Computed values

DFT-r2SCAN predicts that WNi2 (space group Immm) has a ΔE_hull of 24 meV per atom, an energy of cohesion of 5.79 eV atom⁻¹, a N(EF) of 0.58 per eV per atom, a γ_bare of 4.11 mJ/(mol K²), a density of 13.77 g cm⁻³ and a formation energy per atom including spin-orbit coupling of -0.025 eV atom⁻¹.
DFT-r2SCAN predicts that Sc3MgPd12 (space group P4/mmm) has a ΔE_hull of 3 meV per atom, an energy of cohesion of 4.70 eV atom⁻¹, a N(EF) of 0.71 per eV per atom, a γ_bare of 26.9 mJ/(mol K²) and a density of 9.57 g cm⁻³.